Q: What does DFT-r2SCAN give for CaIr2Zn5 intermetallic (Immm, #71)?
A: The interband contribution to ε_2 at 3 eV is 8.6 and the interband contribution to ε_2 at 5 eV is 5.0.

Q: What does DFT-r2SCAN give for Mg3RhIr2Ga3 (P-62m)?
A: The interband contribution to ε_2 at 0.5 eV is 35, the interband contribution to ε_2 at 0.75 eV is 26, the interband contribution to ε_2 at 1 eV is 29, the interband contribution to ε_2 at 1.25 eV is 32, the interband contribution to ε_2 at 1.5 eV is 23 and the interband contribution to ε_2 at 2 eV is 12.

Q: What does DFT-r2SCAN give for Sr3Mg4Ag4 intermetallic (Immm, #71)?
A: The interband contribution to ε_2 at 3 eV is 4.1 and the interband contribution to ε_2 at 5 eV is 2.0.

Task: estimate the DFT-r2SCAN result for MgPt4CuAl2 (R-3m).
Answer: interband contribution to ε_2 at 3 eV 11 and interband contribution to ε_2 at 5 eV 5.2

Task: estimate the DFT-r2SCAN result for Ti6C2O3N (C2/m, #12).
Answer: interband contribution to ε_2 at 3 eV 3.8 and interband contribution to ε_2 at 5 eV 6.4

Q: What does DFT-r2SCAN give for ScAg8Zn4 intermetallic (I4/mmm, #139)?
A: The interband contribution to ε_2 at 3 eV is 8.0 and the interband contribution to ε_2 at 5 eV is 4.4.

Q: What does DFT-r2SCAN give for MgPtIn5 intermetallic (P4/mmm, #123)?
A: The interband contribution to ε_2 at 3 eV is 8.2 and the interband contribution to ε_2 at 5 eV is 3.4.

Task: estimate the DFT-r2SCAN result for CaBe2Ge2-type Ir2TbSi2.
Answer: interband contribution to ε_2 at 0.5 eV 41, interband contribution to ε_2 at 0.75 eV 32, interband contribution to ε_2 at 1 eV 38, interband contribution to ε_2 at 1.25 eV 27, interband contribution to ε_2 at 1.5 eV 17 and interband contribution to ε_2 at 2 eV 16

Task: estimate the DFT-r2SCAN result for BaZnGaAl2 intermetallic (I4mm, #107).
Answer: interband contribution to ε_2 at 0.5 eV 40, interband contribution to ε_2 at 0.75 eV 27, interband contribution to ε_2 at 1 eV 20, interband contribution to ε_2 at 1.25 eV 19, interband contribution to ε_2 at 1.5 eV 20 and interband contribution to ε_2 at 2 eV 27

Task: estimate the DFT-r2SCAN result for Hf2Pt9Ag intermetallic (P4/mmm, #123).
Answer: interband contribution to ε_2 at 3 eV 16 and interband contribution to ε_2 at 5 eV 9.7

Task: estimate the DFT-r2SCAN result for CuZn6Al2 (C2/m).
Answer: interband contribution to ε_2 at 0.5 eV 84, interband contribution to ε_2 at 0.75 eV 65, interband contribution to ε_2 at 1 eV 63, interband contribution to ε_2 at 1.25 eV 58, interband contribution to ε_2 at 1.5 eV 49 and interband contribution to ε_2 at 2 eV 38

Task: estimate the DFT-r2SCAN result for Zr2PdGa3 intermetallic (Cm, #8).
Answer: interband contribution to ε_2 at 3 eV 16 and interband contribution to ε_2 at 5 eV 11

Task: estimate the DFT-r2SCAN result for Sr2Ag5Zn2 intermetallic (P4/mmm, #123).
Answer: interband contribution to ε_2 at 3 eV 2.9 and interband contribution to ε_2 at 5 eV 3.9

Q: What does DFT-r2SCAN give for Rh6In5Ga intermetallic (Cmmm, #65)?
A: The interband contribution to ε_2 at 3 eV is 12 and the interband contribution to ε_2 at 5 eV is 8.6.

Q: What does DFT-r2SCAN give for HoIrGe (holmium iridium germanide) (Pnma, #62)?
A: The interband contribution to ε_2 at 0.5 eV is 27, the interband contribution to ε_2 at 0.75 eV is 22, the interband contribution to ε_2 at 1 eV is 23, the interband contribution to ε_2 at 1.25 eV is 22, the interband contribution to ε_2 at 1.5 eV is 20 and the interband contribution to ε_2 at 2 eV is 13.

Task: estimate the r²SCAN+rVV10 result for In2SbAs (P-4m2).
Answer: interband contribution to ε_2 at 3 eV 11 and interband contribution to ε_2 at 5 eV 9.8